We ran r2SCAN on Nb₃AlC [Pm3̄m] and found that its unit-cell volume is 78.90 Å³, its number of formula units Z is 1 and its volume per atom is 15.78 Å³.
We ran PET-OMAD-S (machine-learned potential) on Mg₅CdHg₂Se₈ [Cm] and found that its volume of the unit cell (32 atoms) is 865.5 Å³.
We ran r2SCAN on Hg2CrAl3O8 [R-3m] and found that its cell volume (hexagonal axes, 42 atoms) is 463.1 Å³.
We ran PBEsol on fluorite-type PtGa₂ and found that its conventional cell volume (12 atoms) is 207.4 Å³.
When CdHgTe2 [P3m1] is calculated with PBEsol, the unit-cell volume is 137.0 Å³ and the number of formula units Z is 1.
When YSc₂InN₄ [P2/m] is calculated with PET-MAD-S 1.6+D3(BJ) (machine-learned potential), the unit cell volume is 98.86 Å³ and the number of formula units Z is 1.
We ran PBE on Ru₂CoCuAl₂ [Cmmm] and found that its unit cell volume (12 atoms) is 154.9 Å³.
We ran PET-MAD-S 1.6 (machine-learned potential) on Ga2AlAsSe3 [Cm] and found that its cell volume is 344.9 Å³ and its number of atoms in the cell is 14.
We ran r2SCAN on Y12SiGeTe6Se4 [C2/m] and found that its unit cell volume is 1294 Å³ and its number of atoms in the cell is 48.
We ran HSE06 on InNiVBr₆ [P312] (remark: not the ground state) and found that its cell volume is 245.6 Å³ and its number of atoms in the cell is 9.
When Nb₅Cu [P4/mmm] is calculated with HSE06, the volume of the unit cell is 101.2 Å³ and the number of atoms in the cell is 6.
When C3S2 [Cmce] is calculated with r2SCAN+rVV10, the unit cell volume (Z = 4) is 409.8 Å³ and the volume per atom is 20.49 Å³.
We ran r2SCAN on Cu₂Ga₅O₂N [Cc] and found that its unit-cell volume is 2195 Å³, its number of atoms in the cell is 160 and its volume per atom is 13.72 Å³.
When HfTiZnGa [I4̄m2] is calculated with HSE06, the volume of the unit cell (Z = 2) is 135.0 Å³ and the volume per atom is 16.88 Å³.
When Zr₂Ni₇ [C2/m] is calculated with r2SCAN, the volume of the unit cell is 227.5 Å³ and the number of formula units Z is 2.
When SrCdW2O8 [I-4] is calculated with PET-MAD-S 1.6 (machine-learned potential), the unit cell volume is 324.2 Å³ and the number of formula units Z is 2.
We ran HSE06 on MgLa₂YN [P4/mmm] and found that its unit cell volume is 128.3 Å³, its number of formula units Z is 1 and its volume per atom is 25.66 Å³.
We ran PBEsol on LuScAl₄O₈ [C2/m] and found that its unit cell volume is 305.9 Å³ and its number of formula units Z is 2.
We ran HSE06 on BaMgPt₂Al [I4̄m2] and found that its conventional cell volume (Z = 2) is 217.6 Å³.
We ran PBEsol on AgZn₂GaO₄ [I4̄2m] and found that its unit cell volume is 201.0 Å³, its number of atoms in the cell is 16 and its volume per atom is 12.56 Å³.
We ran SevenNet-l3i5 (machine-learned potential) on C14 Laves phase CaCd₂ and found that its volume of the conventional unit cell is 309.5 Å³ and its number of formula units Z is 4.
We ran LDA on CsNa2LaCl6 [R3] and found that its volume of the unit cell (hexagonal axes) is 832.7 Å³, its number of atoms in the cell is 30 and its volume per atom is 27.76 Å³.
We ran PBEsol on In₂GeSiO₇ [Cm] and found that its cell volume (Z = 2) is 274.5 Å³.
We ran PBEsol on KLiZnO₂ [P3m1] and found that its volume of the conventional unit cell is 62.03 Å³, its number of atoms in the cell is 5 and its volume per atom is 12.41 Å³.
We ran SevenNet-0 (machine-learned potential) on KLiNb₂O₆ [R3] and found that its volume of the unit cell (hexagonal axes) is 394.6 Å³, its number of atoms in the cell is 30 and its volume per atom is 13.15 Å³.
When W₆Co₄Ni₂C [Fd3̄m] is calculated with PBE, the volume of the unit cell (Z = 8) is 1293 Å³.
We ran MACE-MPA-0 (machine-learned potential) on Sc2Ag5 [I4/mmm] and found that its cell volume (14 atoms) is 275.6 Å³.
We ran PET-OMat-S (machine-learned potential) on Ti₅Te₄ [I4/m] and found that its volume of the conventional unit cell is 392.6 Å³, its number of formula units Z is 2 and its volume per atom is 21.81 Å³.
When Li₂UO₄ [I4/mmm] is calculated with r2SCAN+D3(BJ), the volume of the conventional unit cell (Z = 2) is 192.6 Å³ and the volume per atom is 13.76 Å³.
We ran r2SCAN on Na₂SeS [P6₃mc] and found that its volume of the unit cell is 187.2 Å³ and its number of formula units Z is 2.
We ran r2SCAN on MgZnSiP₃ [Cc] and found that its unit cell volume is 494.2 Å³ and its number of formula units Z is 4.
When Ga₂B₂N₃As [R3m] is calculated with r2SCAN, the volume of the unit cell (hexagonal axes) is 257.3 Å³ and the number of atoms in the cell is 24.